According to r2SCAN+rVV10, RbCrP$_{2}$Se$_{5}$S$_{2}$ (No. 5) has a convex hull distance ΔE$_{hull}$ of 1 meV/atom, a cohesive energy of 3.43 eV/atom and a ρ$_{calc}$ of 3.76 g/cm3. According to DFT-r2SCAN, the point defect V$_{\mathrm{In}}^{×}$ (site 1 of 4) in In$_{4}$Al$_{2}$N$_{5}$As (No. 8) (relative to the pure elements, supercell of 36 atoms) has an E$_{form}$ of 3.37 eV. According to DFT-r2SCAN, SmBi$_{2}$O$_{4}$I (No. 123) has a m$_{h}$* (ab plane) of 0.54 m_e. According to DFT-r2SCAN, Te$_{\mathrm{P}}$-V$_{\mathrm{P}}$ in gallium monophosphide (GaP) (remark: Te_P–v_P can rearrange into a lower defect) has a metastable (+2/+1) double donor level above the valence band of 0.63 eV and a metastable (+1/0) donor level above the valence band of 0.43 eV.